DFT results

Compound; Method; Remark; Result
HgF2(110) [Fm-3m]/Ga2AsP(100) [P-4m2] [zincblende (110)] interface; r2SCAN+rVV10; -; "work of separation (WoS) 2.15 J/m^2; shortest interatomic distance across the interface 1.85 angstrom"
Sb2Se3(100) [Pnma]/FeP2(101) [Pnnm] interface; r2SCAN+rVV10; -; "work of separation (WoS) 0.777 J/m^2; shortest interatomic distance across the interface 2.36 angstrom; interface dipole (ID) -0.499 eV"
interface between Bi(0001) and ZrO2(−111) (baddeleyite structure); r2SCAN+rVV10; this method failed a lab check: a work of adhesion's change between two substrates; "interfacial cleavage energy 0.37 J/m^2; metal–substrate work of adhesion W_a (not exceeding 2σ_metal) 0.37 J/m^2; contact angle (CA) 79 deg"
BiOBr(001) [P4/nmm]/ZnSe(100) [F-43m] interface; r2SCAN+rVV10; -; "work of separation (WoS) 0.40 J/m^2; shortest interatomic distance across the interface 2.98 angstrom; interface dipole (ID) -0.41 eV"
BaTiO3(210) [P4mm]/Li2Te(111) [Fm-3m] interface; r2SCAN+rVV10; -; "work of separation (WoS) 0.898 J/m^2; shortest interatomic distance across the interface 1.78 angstrom"
Pnma Ca2Sn(100) on Pcca BiGaO3(100); r2SCAN+rVV10; -; "work of separation (WoS) 1.63 J/m^2; shortest interatomic distance across the interface 2.17 angstrom; interface dipole (ID) -0.485 eV"
Ni(111) on In2O3(01−12) (corundum structure); r2SCAN+rVV10; this method failed a lab check: a work of adhesion's change between two substrates; "interfacial cleavage energy 2.12 J/m^2; metal–substrate work of adhesion W_a (not exceeding 2σ_metal) 2.12 J/m^2; contact angle (CA) 98 deg"
interface between CoAl(110) and Al-terminated Ti3AlC2(0001) (312 MAX type); r2SCAN+rVV10; -; "interfacial cleavage energy 3.56 J/m^2; metal–substrate work of adhesion W_a (not exceeding 2σ_metal) 3.56 J/m^2; contact angle (CA) 71 deg; interface spacing 2.11 angstrom"